DFT results

The (10-11) surface of Zr5Al3C in P63/mcm (ending in Zr over C) was studied in DFT (r2SCAN), where its work function equals 3.32 eV.

The (010) surface plane of Zr₂Ti₃RuN₆ (zirconium titanium ruthenium nitride) in #12 (9.2 Å thick) was studied in vdW-DF-C09, where its work function equals 2.90 eV.

Within r2SCAN+rVV10, the (001) surface of C54 TiGe2 in Fddd (6.5 Å film) is found to have a work function of 4.18 eV.

Within DFT-PBEsol, the (101̄0) surface plane of Y₃RuAl₃Sn₂ intermetallic in #189 (6.2 Å thick) is found to have a work function of 3.72 eV.

Within DFT (r2SCAN), the (001) surface of Pt3Al in I4/mcm (ending in half a plane of Pt over PtAl) is found to have a work function of 4.95 eV.

The (110) surface plane of Ni₅Ga₃ intermetallic in #65 (outermost layer NiGa, subsurface Ni) was studied in DFT (r2SCAN), where its work function equals 4.63 eV.

The (010) surface plane of ZrNb₅ intermetallic in #65 (outermost layer 2 Nb, subsurface 2 Nb) was studied in DFT (r2SCAN), where its work function equals 3.53 eV.

Within DFT-PBEsol, the (113) surface plane of LiNiPdSb (lithium nickel palladium antimonide) in #129 (nonmagnetic calculation) is found to have a work function of 4.15 eV.

The (001) surface plane of LuNiAl₂ intermetallic in #63 (16.9 Å thick) was studied in DFT (r2SCAN), where its work function equals 4.04 eV.

The (001) surface of La6SiP4 in Cmcm (ending in LaSi over La) was studied in r2SCAN+rVV10, where its work function equals 2.51 eV.

Within DFT (r2SCAN), the (112̄0) surface plane of BaSrAu₄ intermetallic in #191 (7.1 Å thick) is found to have a work function of 3.20 eV.

The (011) surface of Ca12Zn5In in Immm (ending in half a plane of In over Ca) was studied in DFT (r2SCAN), where its work function equals 3.04 eV.

The (101) surface plane of Mo₃Al₄Si₂ (molybdenum aluminum silicide) in #5 was studied in DFT (r2SCAN), where its work function equals 4.56 eV.

Within HISS, the (001) surface plane of Fe₂CoPt₃ intermetallic in #10 (13.0 Å thick) is found to have a work function of 4.82 eV.

Within r2SCAN+SOC, the (110) surface plane of HfRu₂Ge (hafnium ruthenium germanide) in #225 (8.8 Å thick) is found to have a work function of 4.20 eV.

Within DFT (r2SCAN), the (001) surface of V7Al45 in C2/m (ending in Al over VAl6) is found to have a work function of 4.45 eV.

The (001) surface plane of Pr₂AlGe₆ (praseodymium aluminum germanide) in #12 (outermost layer 4 Ge, subsurface Al) was studied in DFT (r2SCAN), where its work function equals 4.90 eV.

Within DFT (r2SCAN), the (110) surface plane of Er₅Au₂Bi intermetallic in #140 (outermost layer a half-occupied layer of Er, subsurface Au) is found to have a work function of 3.48 eV.

Within DFT (r2SCAN), the (110) surface of Au2Al in Cmc21 (9.6 Å film) is found to have a work function of 4.60 eV.

Within DFT (r2SCAN), the (111) surface plane of antiperovskite Co₃InN (outermost layer a half-occupied layer of N, subsurface Co₃In) is found to have a work function of 4.74 eV.

The (012) surface plane of Rb₂GeH₂ in #2 was studied in DFT (r2SCAN), where its work function equals 2.06 eV.

The (101̄0) surface plane of BaPt intermetallic in #194 (outermost layer Ba, subsurface 2 Pt) was studied in DFT (r2SCAN), where its work function equals 1.79 eV.

Bi substituting for Se in a sheet of ScAgP2Se6 (1 in 18) was studied in TM (remark: doubtful), where its work function equals 5.04 eV.

The (101̄0) surface plane of Pd₃Au₃Ga₂ intermetallic in #189 (12.2 Å thick) was studied in DFT-PBEsol, where its work function equals 4.89 eV.